First-principles data

crystal	space group	method	remark	result
SnMgO3	P21/m	r2SCAN+D3(BJ)	-	conventional cell volume (10 atoms) 135.6 Å³
Ti3AlC4	Pm-3m	DFT-r2SCAN	-	cell volume V 80.32 Å³; number of formula units Z 1; volume per atom 10.04 Å³
MoW2V2Ta	Amm2	GAM	-	conventional cell volume (12 atoms) 185.8 Å³
ZrCu2SeS2	Cm	DFT-HSE06	-	conventional cell volume (Z = 4) 479.0 Å³
Sn3PbTe4	Pm-3m	TM	-	cell volume V 253.7 Å³; number of formula units Z 1
AlCo3Hf2	P63/mmc	DFT-r2SCAN	-	cell volume V (Z = 2) 166.3 Å³
Pt2Rh2VTi3	Fmmm	DFT-r2SCAN	not the ground state; doubtful	cell volume 469.2 Å³; number of atoms in the cell 32
SnBiCl5	P21/c	r2SCAN+rVV10	-	conventional cell volume (28 atoms) 735.3 Å³